Calculated properties

YOs3O9 in P21/m was studied in r2SCAN meta-GGA, where its E_hull equals 0.0 meV atom⁻¹, its atomization energy per atom equals 5.82 eV atom⁻¹, its density equals 8.72 g/cc and its formation energy per atom including spin-orbit coupling equals -1.672 eV atom⁻¹.